CaCu<sub>2</sub>InS<sub>4</sub> in I-42m by PET-MAD-S 1.6 (machine-learned potential) → softest optical mode frequency at q = 0 (negative if unstable) 73.18 cm-1
K<sub>2</sub>SrSnTe<sub>4</sub> in I-42m, uniaxial strain ε = -1.5% along [100] by GGA-PBEsol → softest optical mode frequency at q = 0 (negative if unstable) 48.52 cm-1
AgNiP in P-6m2 by GGA-PBEsol → softest optical mode frequency at q = 0 (negative if unstable) 125.6 cm-1
ordered Ca<sub>0.25</sub>Sr<sub>0.75</sub>S in P4/mmm, (100) plane strained biaxially by -1.5% by GGA-PBEsol → softest optical mode frequency at q = 0 (negative if unstable) 60.55 cm-1, average ε<sub>∞</sub> 4.990, long-wavelength refractive index n<sub>∞</sub> averaged over polarisation directions 2.234
MoMnIrNi in Pmmm by r²SCAN (remark: doubtful) → softest optical mode frequency at q = 0 (negative if unstable) 138.8 cm-1
ZnLa<sub>2</sub>VO<sub>6</sub> in R-3 by GGA-PBEsol → softest optical mode frequency at q = 0 (negative if unstable) 22.26 cm-1
Co<sub>2</sub>SbAsO<sub>2</sub> in P2<sub>1</sub> by PET-MAD-S 1.6 (machine-learned potential) → softest optical mode frequency at q = 0 (negative if unstable) 132.4 cm-1
Sc<sub>2</sub>AgCu in Cmcm by GGA-PBEsol → softest optical mode frequency at q = 0 (negative if unstable) 35.21 cm-1, λ 0.400, mean free path l<sub>e</sub> of conduction electrons at 300 K 4.464 nm
Sr<sub>3</sub>Se<sub>2</sub>Te in P-3m1 by N12 → softest optical mode frequency at q = 0 (negative if unstable) 71.80 cm-1, average ε<sub>∞</sub> 5.652, long-wavelength refractive index n<sub>∞</sub> averaged over polarisation directions 2.377, Δn (n<sub>e</sub> − n<sub>o</sub>) -0.012
Mg2Pb2SSe3 in P3m1, on the lattice of Mg2Hg2SSe3 by HSE → softest optical mode frequency at q = 0 (negative if unstable) -37.85 cm-1
RhLi<sub>7</sub> in Fm-3m by MACE-MPA-0 (machine-learned potential) → softest optical mode frequency at q = 0 (negative if unstable) 75.58 cm-1
BaRh<sub>2</sub>Sb<sub>2</sub> in I4/mmm by HSE → softest optical mode frequency at q = 0 (negative if unstable) 79.12 cm-1